CsGa2I7 (C2) / r2SCAN+rVV10 / pressure derivative of the average refractive index (dn/dP) 123.38 10⁻³ per GPa / largest stress-optical coefficient 42.6 per TPa / maximum acousto-optic figure of merit M_2 for longitudinal waves 335.9 10⁻¹⁵ s³/kg / max. Brillouin FOM (n⁷p²/ρv) 1255.8 10⁻⁹ m² s/kg